Simulation summary

Task: estimate the r²SCAN+rVV10 result for GaSb(110)/AlSb(110).
Answer: W_sep 1.44 J/m2, distance between the closest film and substrate atoms 2.65 angstrom and interfacial dipole shift 0.03 eV

Q: What does r²SCAN+rVV10 give for PrMg2(111)/VB2(10-11)?
A: The W_sep is 2.66 J/m2, the shortest nearest-neighbor distance across the interface is 2.35 angstrom and the contact potential difference (CPD) is -1.47 eV.

Q: What does r²SCAN+rVV10 give for bilayer Ta4Co2PdSe12 (remark: this method failed a lab check: work of separation)?
A: The work of separation W_sep is 0.343 J/m2.

Q: What does r²SCAN+rVV10 give for Pca21 ZrO2(110) on P-4m2 AlInAs2(100) [zincblende (110)]?
A: The W_sep is 1.30 J/m2, the shortest nearest-neighbor distance across the interface is 1.73 angstrom and the interface dipole potential step ΔV is -2.07 eV.

Q: What does r²SCAN+rVV10 give for Zr5Si3(10-10)/HoTl(100)?
A: The W_sep is 3.09 J/m2, the shortest nearest-neighbor distance across the interface is 2.91 angstrom and the contact potential difference (CPD) is 0.40 eV.

Task: estimate the r²SCAN+rVV10 result for Os(0001) on a X1 oxyorthosilicate-type La2SiO5(−101) substrate (remark: this method failed a lab check: a work of adhesion's change between two substrates).
Answer: W_sep 1.31 J/m2, adhesion work (no more than twice the surface energy of the metal) 1.31 J/m2 and Young's contact angle 130 °

Q: What does r²SCAN+rVV10 give for Sn(100) on KCl(001) (rock salt structure) (remark: this method failed a lab check: a work of adhesion's change between two substrates)?
A: The W_sep is 0.24 J/m2 and the adhesion work (no more than twice the surface energy of the metal) is 0.24 J/m2.

Q: What does r²SCAN+rVV10 give for Ag2O(110)/GaP(110)?
A: The W_sep is 1.82 J/m2, the shortest nearest-neighbor distance across the interface is 1.87 angstrom and the interface dipole potential step ΔV is -0.88 eV.